First-principles data

The O self-interstitial in cubic Sc2O3 [Ia-3] (in the growth limit that most favours this defect) was studied in r2SCAN with HSE06 band edges, where its formation energy with Fermi level in mid gap equals 0.94 eV.

Within r2SCAN+rVV10, PbSnGeBr6 [P42nm] is found to have a volume of 34 Å³/atom.

As19Sb50S31 glass was studied in r2SCAN+rVV10 (remark: a learned potential made the glass), where its density equals 5.004 g/cm³, its Young's modulus equals 27.806 GPa, its mean coordination equals 2.783, its mean bond length equals 2.636 Å and its formation energy equals -0.029 eV/atom.

the β-(AlxGa1−x)2O3 (x = 0.125)/β-Ga2O3 heterojunction grown on β-Al0.5Ga1.5O3(001) was studied in a dielectric-dependent hybrid+SOC (remark: this method failed a lab check: barrier for holes), where its hole barrier from the first layer into the second equals -0.013 eV.

Within r²SCAN, recoil-free γ-ray resonance absorption by tin-119 in LaCu2SnN [Cmcm] is found to have an isomer shift against CaSnO3 or SnO2 (Sn) of 1.92 mm/s, a quadrupole splitting (Sn) of 1.76 mm/s, a field gradient Vzz (Sn) of -21.2 ×10²¹ V/m² and a field gradient's asymmetry (Sn) of 0.06.

Tl2Mn(H2P2O7)2·2H2O [P-1] was studied in r2SCAN+U, where its rms displacement at 298 K (H, a) equals 0.189 Å, its rms displacement at 298 K (H, b) equals 0.189 Å, its rms displacement at 298 K (H, c) equals 0.177 Å, its rms displacement at 298 K (P, a) equals 0.110 Å, its rms displacement at 298 K (P, b) equals 0.137 Å and its rms displacement at 298 K (P, c) equals 0.118 Å.

Ru substituting for Sn in Sn6SiO8 [I-4m2] (1 in 12) was studied in HSE06, where its theoretical widest gap near the Fermi level equals 1.318 eV and its theoretical gap between filled and empty levels equals 1.318 eV.

Within r²SCAN, Ni3PtZn4 [Pmmm] is found to have a reflectance (450 nm) of 48 %, a reflectance (550 nm) of 57 %, a reflectance (633 nm) of 61 % and a reflectance (650 nm) of 61 %.

HfS2 [P21/m] (300 K) was studied in r²SCAN, where its lattice thermal conductivity (a) equals 6.0 W/(m K), its lattice thermal conductivity (b) equals 10 W/(m K) and its lattice thermal conductivity (c) equals 11 W/(m K).

Ca2Co3Rh2B4 [Fmmm] was studied in r²SCAN, where its bulk modulus equals 168 GPa.

Zr2Nb2CN3 [Cmmm] was studied in PBEsol, where its lowest optical phonon at the zone centre (negative if imaginary) equals 98.95 cm⁻¹.

Mg5AuGa4 [P4/mmm] was studied in r²SCAN, where its absorption of a small sphere in water (400 to 700 nm) equals 11 μm²/μm³ and its absorption of a small sphere in water (700 to 1350 nm) equals 0.67 μm²/μm³.

Within DD-RSH-CAM, S vacancy in MgHgS2 [P3m1] (site 1a at 0 0 0.63) is found to have a transition level above valence band (+2/0) of 1.42 eV and a transition level below conduction band (+2/0) of 0.88 eV.

Within r2SCAN with the coupling to phonons, ZrNb2C3 [C2/m] is found to have a Sommerfeld coefficient γ in r2SCAN, with any correction for spin-orbit coupling of 7.39 mJ/(mol K²).

the GaP1−xSbx (x = 0.6875)/Zn0.5Cd0.125Mg0.375Se heterojunction grown on InP(110) was studied in HSE06+SOC, where its hole barrier from the first layer into the second equals 1.786 eV, its theoretical first layer's gap equals 0.833 eV and its theoretical second layer's gap equals 2.422 eV.

Nb2CuSb3 [P-4m2] was studied in r²SCAN, where its volume equals 20 Å³/atom.